We ran DFT (r2SCAN) on YTaAs (space group I4/mmm) (+2.25% biaxial strain in the (001) plane) and found that its relative change in the (001) interplanar spacing is -1.395 %. When ordered InP₀.₈Sb₀.₂ (space group I4̄m2, #119) ((001) in-plane biaxial strain of -3%) is calculated with DFT (r2SCAN), the relative change in the (001) interplanar spacing is 3.205 %. We ran DFT-PBEsol on ScCeSi (space group I4/mmm, #139) ((001) in-plane biaxial strain of -1%) and found that its relative change in the (001) interplanar spacing is 0.552 %. When Ru₂PtNiBa₂Ge₄ (space group P4̄m2, #115) ((001) in-plane biaxial strain of +1.5%) is calculated with DFT (r2SCAN), the relative change in the (001) interplanar spacing is -2.294 %.